{"compound": "tetragonal CrNi9Si2", "space_group": "P4/mmm, #123", "method": "r2SCAN", "elastic constant (C11) [GPa]": 313, "elastic constant (C12) [GPa]": 185, "elastic constant (C13) [GPa]": 180, "elastic constant (C33) [GPa]": 313, "elastic constant (C44) [GPa]": 146, "elastic constant (C66) [GPa]": 145}
{"compound": "monoclinic C8H8N6NiS2", "space_group": "P21/c, #14", "method": "r²SCAN+rVV10", "elastic constant (C44) [GPa]": 6.6, "elastic constant (C55) [GPa]": 6.0, "elastic constant (C66) [GPa]": 7.2, "elastic constant (C15) [GPa]": 5.6, "elastic constant (C25) [GPa]": -1.6, "elastic constant (C35) [GPa]": -0.7}
{"compound": "CoRh4Al5", "space_group": "P4/mmm", "method": "r2SCAN", "elastic constant (C11) [GPa]": 352, "elastic constant (C12) [GPa]": 137, "elastic constant (C13) [GPa]": 133, "elastic constant (C33) [GPa]": 362, "elastic constant (C44) [GPa]": 128, "elastic constant (C66) [GPa]": 129}
{"compound": "monoclinic Ni(NO3)2·2H2O", "space_group": "P21/c, #14", "method": "r²SCAN+U+rVV10", "elastic constant (C44) [GPa]": 28.9, "elastic constant (C55) [GPa]": 27.8, "elastic constant (C66) [GPa]": 17.5, "elastic constant (C15) [GPa]": 4.7, "elastic constant (C25) [GPa]": -2.8, "elastic constant (C35) [GPa]": 2.6}
{"compound": "orthorhombic Ba2FeSbS5", "space_group": "Pnma, #62", "method": "r²SCAN+rVV10", "elastic constant (C11) [GPa]": 69.9, "elastic constant (C12) [GPa]": 17.3, "elastic constant (C13) [GPa]": 15.8, "elastic constant (C22) [GPa]": 64.6, "elastic constant (C23) [GPa]": 29.4, "elastic constant (C33) [GPa]": 47.8}
{"compound": "HfZr2Pd4As4", "space_group": "Pm", "method": "r2SCAN", "elastic constant (C44) [GPa]": 57.5, "elastic constant (C55) [GPa]": 50.4, "elastic constant (C66) [GPa]": 72.4, "elastic constant (C15) [GPa]": 4.7, "elastic constant (C25) [GPa]": -0.7, "elastic constant (C35) [GPa]": 7.5}
{"compound": "BaAgNiF6", "space_group": "C2", "method": "r²SCAN+U", "elastic constant (C46) [GPa]": -7.5}
{"compound": "tetragonal Zr2Ti2BiSb", "space_group": "I4mm, #107", "method": "r2SCAN", "elastic constant (C11) [GPa]": 150, "elastic constant (C12) [GPa]": 89.6, "elastic constant (C13) [GPa]": 87.6, "elastic constant (C33) [GPa]": 188, "elastic constant (C44) [GPa]": 27.8, "elastic constant (C66) [GPa]": 111}
{"compound": "Mg4In7Al", "space_group": "P-3m1", "method": "r2SCAN", "elastic constant (C11) [GPa]": 56.2, "elastic constant (C12) [GPa]": 34.4, "elastic constant (C13) [GPa]": 45.0, "elastic constant (C33) [GPa]": 66.4, "elastic constant (C44) [GPa]": 19.3, "elastic constant (C14) [GPa]": -0.5}
{"compound": "hexagonal Y2MgN", "space_group": "P63/mmc, #194", "method": "r2SCAN", "elastic constant (C11) [GPa]": 149, "elastic constant (C12) [GPa]": 40.5, "elastic constant (C13) [GPa]": 22.4, "elastic constant (C33) [GPa]": 123, "elastic constant (C44) [GPa]": 17.0}
{"compound": "LaAu2Ge2", "space_group": "I4/mmm", "method": "r2SCAN", "elastic constant (C11) [GPa]": 155, "elastic constant (C12) [GPa]": 52.2, "elastic constant (C13) [GPa]": 84.4, "elastic constant (C33) [GPa]": 152, "elastic constant (C44) [GPa]": 46.1, "elastic constant (C66) [GPa]": 24.1}
{"compound": "tetragonal Nb4AgAu5", "space_group": "P4/mmm, #123", "method": "r2SCAN", "elastic constant (C11) [GPa]": 247, "elastic constant (C12) [GPa]": 126, "elastic constant (C13) [GPa]": 141, "elastic constant (C33) [GPa]": 245, "elastic constant (C44) [GPa]": 85.7, "elastic constant (C66) [GPa]": 36.6}
{"compound": "tetragonal LaMg6Zn2", "space_group": "P4/mmm, #123", "method": "r2SCAN", "elastic constant (C11) [GPa]": 75.9, "elastic constant (C12) [GPa]": 27.1, "elastic constant (C13) [GPa]": 40.7, "elastic constant (C33) [GPa]": 50.6, "elastic constant (C44) [GPa]": 42.0, "elastic constant (C66) [GPa]": 35.0}
{"compound": "monoclinic Rb2Nb3Cl9", "space_group": "C2/m, #12", "method": "r²SCAN+rVV10", "elastic constant (C11) [GPa]": 35.4, "elastic constant (C12) [GPa]": 20.4, "elastic constant (C13) [GPa]": 8.6, "elastic constant (C22) [GPa]": 19.6, "elastic constant (C23) [GPa]": 5.9, "elastic constant (C33) [GPa]": 34.8}
{"compound": "MgHg2Se2S", "space_group": "Cmc21", "method": "r²SCAN+rVV10", "elastic constant (C44) [GPa]": 12.1, "elastic constant (C55) [GPa]": 11.3, "elastic constant (C66) [GPa]": 13.5}
{"compound": "orthorhombic VMo2Si", "space_group": "Ama2, #40", "method": "r2SCAN", "elastic constant (C11) [GPa]": 479, "elastic constant (C12) [GPa]": 136, "elastic constant (C13) [GPa]": 136, "elastic constant (C22) [GPa]": 434, "elastic constant (C23) [GPa]": 173, "elastic constant (C33) [GPa]": 435}
{"compound": "Li6CuB4O10", "space_group": "P-1", "method": "r2SCAN", "elastic constant (C45) [GPa]": -14.8, "elastic constant (C46) [GPa]": 2.6, "elastic constant (C56) [GPa]": -2.6}
{"compound": "SrMoF7", "space_group": "P21", "method": "r²SCAN+U and HSE06", "elastic constant (C46) [GPa]": -4.6}
{"compound": "orthorhombic SrCaMgAsP", "space_group": "Cmc21, #36", "method": "r²SCAN+rVV10", "elastic constant (C44) [GPa]": 30.3, "elastic constant (C55) [GPa]": 41.3, "elastic constant (C66) [GPa]": 45.8}
{"compound": "La2Au2SnSi", "space_group": "P3m1", "method": "r2SCAN", "elastic constant (C11) [GPa]": 156, "elastic constant (C12) [GPa]": 72.1, "elastic constant (C13) [GPa]": 60.2, "elastic constant (C33) [GPa]": 77.1, "elastic constant (C44) [GPa]": 41.1, "elastic constant (C14) [GPa]": 3.4}
{"compound": "Pd2InGe", "space_group": "P21/m", "method": "r2SCAN", "elastic constant (C46) [GPa]": -6.2}
{"compound": "monoclinic MoP3O9", "space_group": "Cc, #9", "method": "r²SCAN+U", "elastic constant (C44) [GPa]": 41.4, "elastic constant (C55) [GPa]": 38.8, "elastic constant (C66) [GPa]": 48.7, "elastic constant (C15) [GPa]": -17.8, "elastic constant (C25) [GPa]": 5.8, "elastic constant (C35) [GPa]": 5.0}
{"compound": "orthorhombic Rh5Ga2Si", "space_group": "Pbam, #55", "method": "r2SCAN", "elastic constant (C11) [GPa]": 315, "elastic constant (C12) [GPa]": 149, "elastic constant (C13) [GPa]": 186, "elastic constant (C22) [GPa]": 349, "elastic constant (C23) [GPa]": 176, "elastic constant (C33) [GPa]": 363}
{"compound": "trigonal ZnS", "space_group": "P3m1, #156", "method": "r2SCAN", "elastic constant (C11) [GPa]": 129, "elastic constant (C12) [GPa]": 59.9, "elastic constant (C13) [GPa]": 45.3, "elastic constant (C33) [GPa]": 148, "elastic constant (C44) [GPa]": 30.3, "elastic constant (C14) [GPa]": 0.0}
{"compound": "triclinic Mn2CrV3(PO4)6", "space_group": "P1, #1", "method": "r²SCAN+U", "elastic constant (C45) [GPa]": -4.9, "elastic constant (C46) [GPa]": 0.8, "elastic constant (C56) [GPa]": 2.5}
{"compound": "orthorhombic Sr3Cu3Zn", "space_group": "Cmcm, #63", "method": "r2SCAN", "elastic constant (C44) [GPa]": 18.9, "elastic constant (C55) [GPa]": 23.8, "elastic constant (C66) [GPa]": 18.3}
{"compound": "C34H20F4O2", "space_group": "P-1", "method": "r²SCAN+rVV10", "elastic constant (C11) [GPa]": 27.1, "elastic constant (C12) [GPa]": 11.6, "elastic constant (C13) [GPa]": 11.3, "elastic constant (C22) [GPa]": 20.3, "elastic constant (C23) [GPa]": 9.8, "elastic constant (C33) [GPa]": 24.9}
{"compound": "tetragonal Ti4O5", "space_group": "I4/m, #87", "method": "r²SCAN+U", "elastic constant (C11) [GPa]": 354, "elastic constant (C12) [GPa]": 86.3, "elastic constant (C13) [GPa]": 79.0, "elastic constant (C33) [GPa]": 429, "elastic constant (C44) [GPa]": 63.5, "elastic constant (C66) [GPa]": 121}
{"compound": "HfCoP", "space_group": "Pnma", "method": "r2SCAN", "elastic constant (C44) [GPa]": 145, "elastic constant (C55) [GPa]": 138, "elastic constant (C66) [GPa]": 156}
{"compound": "cubic TaIrCu4", "space_group": "F-43m, #216", "method": "r2SCAN", "elastic constant (C11) [GPa]": 386, "elastic constant (C12) [GPa]": 158, "elastic constant (C44) [GPa]": 91.2}
{"compound": "trigonal BaSnGe", "space_group": "P3m1, #156", "method": "r2SCAN", "elastic constant (C11) [GPa]": 83.3, "elastic constant (C12) [GPa]": 23.3, "elastic constant (C13) [GPa]": 26.7, "elastic constant (C33) [GPa]": 58.6, "elastic constant (C44) [GPa]": 33.6, "elastic constant (C14) [GPa]": -15.3}
{"compound": "MoIr5Al4", "space_group": "P4/mmm", "method": "r2SCAN", "elastic constant (C11) [GPa]": 489, "elastic constant (C12) [GPa]": 142, "elastic constant (C13) [GPa]": 188, "elastic constant (C33) [GPa]": 399, "elastic constant (C44) [GPa]": 171, "elastic constant (C66) [GPa]": 150}